First-principles data

TaFePt₂ [P4/mmm, tetragonal], molybdenum atom occupying an iron lattice site, 1 in 8 by r2SCAN (remark: doubtful: it includes the strain energy of another functional's geometry) → ΔE_sub -0.84 eV
LiTaO3 [R3c], Hf migration by the interstitial mechanism, rhombohedral, charge +4 by r2SCAN → 2D migration barrier in the (0 0 1) plane 4.51 eV, 3D migration energy Em (upper bound) 5.01 eV
CdAlSbTe [R3m, rhombohedral] by an optimally tuned hybrid (PBE-based, with a spin-orbit correction) → computed difference between the minimum direct gap and the fundamental gap with the optimally tuned hybrid functional 0.00 eV
ScRh₄In₃ [I4/mmm, tetragonal], neutral vacant indium site, In-rich by LDA → defect formation energy 2.06 eV
LaPdCuSi₂ [I-4m2, tetragonal] by r2SCAN → shear modulus of elasticity 65.1 GPa, elastic modulus (E) 166 GPa, Poisson's ratio 0.27, ρ 6.84 g/cc, incompressibility K 121 GPa, A^U 0.17
Ta₂MoCoIr₂Si₃ [Amm2, orthorhombic] by PBEsol → ρ 13.06 g/cc, average distance from each atom to its closest neighbor 2.416 Å, a 3.796 Å, b lattice parameter 10.60 Å, c-axis length 6.228 Å, Ta-site bond length averaged over the 15 nearest neighbours 2.902 Å
SrScZn₂ [P4/mmm, tetragonal] by r2SCAN → resistivity × MFP, worst axis 60.5 ×10⁻¹⁶ Ω m²
KTl₂VSe₄ [I-42m, tetragonal] by r2SCAN+rVV10 → vanadium electric field gradient (Vzz) 2.58 ×10²¹ V/m², V-site field-gradient asymmetry parameter 0.00, magnitude of CQ(V) 3.24 MHz, maximum vanadium nuclear quadrupole resonance (NQR) frequency 0.695 MHz, selenium electric field gradient (Vzz) -5.79 ×10²¹ V/m², Se-site field-gradient asymmetry parameter 0.97
CoNi [P4/nmm, tetragonal] by r2SCAN → unscreened free-carrier plasma energy ħω_p 7.19 eV, minimum Drude plasma frequency over polarization directions 6.90 eV, energy of the lowest plasmon mode 11.66 eV, plasmonic quality factor −ε1/ε2 at 633 nm 0.50, absorptance averaged over the solar spectrum in the opaque limit 27 %, visible transmittance T_vis at a film thickness of 10 nm 19 %
ZrPdSi [P-62m, hexagonal] by MACE-MPA-0 (machine-learned potential) → minimum optical phonon frequency ω_min at the Γ point (imaginary modes negative) 102.3 cm^-1
4Hc-tantalum(IV) selenide, titanium atom occupying a tantalum lattice site (site 1 of 2), 1 in 16 by optPBE-vdW (remark: doubtful: the cells may differ in a second way, such as a distortion that only some of them made, so their differences needn't come from the stated change) → density of states N(E) averaged over approximately EF ± 0.4 eV 0.634 states/eV per atom
Tb2S3 [Pnma], at 300 K by r2SCAN → phonon thermal conductivity in the a direction inside one 100 nm grain 1.6 W m⁻¹ K⁻¹, b-axis lattice thermal conductivity of a single 100 nm grain 3.0 W m⁻¹ K⁻¹, lattice thermal conductivity along the c axis within a single 100 nm grain 1.3 W m⁻¹ K⁻¹